Computed values

crystal  symmetry  theory  bulk modulus B [GPa]
Fe2Co4ZnAl  P4/mmm, No. 123  DFT-r2SCAN  182
Mg2InHf3Ir6  Immm  DFT-PBEsol  208
PdAu4Zn  C2/m  DFT-r2SCAN  153
CrNi6Pd  P4/mmm, No. 123  DFT-r2SCAN  186
La5AlTe4  I4/m  r2SCAN+rVV10  56
Mg4ZnCdO6  C2/m, No. 12  DFT-PBEsol  157
Ti2TlC  P63/mmc  DFT-r2SCAN  135
Nb4Ge2CN  P-3m1, No. 164  DFT-r2SCAN  207